## Zn2OS [I-42d]
r²SCAN, harmonic, at constant volume results
lattice specific heat at 298 K in the harmonic approximation (r2SCAN): 85.6 J/(mol K)

## TaW7 [No. 123]
r²SCAN, harmonic, at constant volume results
lattice specific heat at 298 K in the harmonic approximation (r2SCAN): 188.8 J/(mol K)

## Mg2C3 [No. 12]
r²SCAN, harmonic, at constant volume results
lattice specific heat at 298 K in the harmonic approximation (r2SCAN): 85.5 J/(mol K)

## RbBaP [No. 113], element: Ba
r²SCAN+rVV10, harmonic, at constant volume results
lattice specific heat at 298 K in the harmonic approximation (r2SCAN): 72.9 J/(mol K)

## Ag2MgSiTe4 [No. 121]
r²SCAN, harmonic, at constant volume results
lattice specific heat at 298 K in the harmonic approximation (r2SCAN): 189.6 J/(mol K)

## ZnZr6N4 [Cmcm]
r²SCAN, harmonic, at constant volume results
lattice specific heat at 298 K in the harmonic approximation (r2SCAN): 230 J/(mol K)

## Nb2CS MAX phase
r²SCAN, harmonic, at constant volume results
lattice specific heat at 298 K in the harmonic approximation (r2SCAN): 82.0 J/(mol K)

## Ba4Sb2Te [No. 122]
r²SCAN+rVV10, harmonic, at constant volume results
lattice specific heat at 298 K in the harmonic approximation (r2SCAN): 172.2 J/(mol K)

## Sc2MoO6 [P42/mnm]
r²SCAN, harmonic, at constant volume results
lattice specific heat at 298 K in the harmonic approximation (r2SCAN): 169.2 J/(mol K)

## Mg2Ni4SnSb [No. 123]
r²SCAN, harmonic, at constant volume results
lattice specific heat at 298 K in the harmonic approximation (r2SCAN): 187.2 J/(mol K)

## BaPbTeO6 [P312]
r²SCAN, harmonic, at constant volume results
lattice specific heat at 298 K in the harmonic approximation (r2SCAN): 174.6 J/(mol K)

## CaZnAlSbO6 [No. 86]
r²SCAN, harmonic, at constant volume results
lattice specific heat at 298 K in the harmonic approximation (r2SCAN): 185 J/(mol K)

## SrPd2Tl2 [Pnma]
r²SCAN, harmonic, at constant volume results
lattice specific heat at 298 K in the harmonic approximation (r2SCAN): 122.5 J/(mol K)

## Ti5C3O2 [No. 12]
r²SCAN, harmonic, at constant volume results
lattice specific heat at 298 K in the harmonic approximation (r2SCAN): 183 J/(mol K)

## ordered Sr0.75Ca0.25O [No. 221]
r²SCAN, harmonic, at constant volume results
lattice specific heat at 298 K in the harmonic approximation (r2SCAN): 44.4 J/(mol K)

## LiNbO3-type MgGeO3
r²SCAN, harmonic, at constant volume results
lattice specific heat at 298 K in the harmonic approximation (r2SCAN): 88.5 J/(mol K)

## SrZn12 [No. 226]
r²SCAN, harmonic, at constant volume results
lattice specific heat at 298 K in the harmonic approximation (r2SCAN): 311 J/(mol K)

## BaLa2SnTe2 [No. 164]
r²SCAN, harmonic, at constant volume results
lattice specific heat at 298 K in the harmonic approximation (r2SCAN): 147.0 J/(mol K)

## theta-CuAl2 [I4/mcm]
r²SCAN+rVV10, harmonic, at constant volume results
lattice specific heat at 298 K in the harmonic approximation (r2SCAN): 68.1 J/(mol K)
expt.: heat capacity = 73.56 J/(mol K) (290 to 373 K, mean over 17-100 C)

## SrPtGe [P213]
r²SCAN+rVV10, harmonic, at constant volume results
lattice specific heat at 298 K in the harmonic approximation (r2SCAN): 71.7 J/(mol K)

## ordered Mg0.2Zn0.8Se [No. 156]
r²SCAN, harmonic, at constant volume results
lattice specific heat at 298 K in the harmonic approximation (r2SCAN): 47.0 J/(mol K)

## alpha-BaZn2As2 [No. 62]
r²SCAN, harmonic, at constant volume results
lattice specific heat at 298 K in the harmonic approximation (r2SCAN): 120.0 J/(mol K)

## Ba10CuB5N12 [No. 12]
r²SCAN+rVV10, harmonic, at constant volume results
lattice specific heat at 298 K in the harmonic approximation (r2SCAN): 549 J/(mol K)

## TiMoB2 [No. 38]
r²SCAN, harmonic, at constant volume results
lattice specific heat at 298 K in the harmonic approximation (r2SCAN): 69.2 J/(mol K)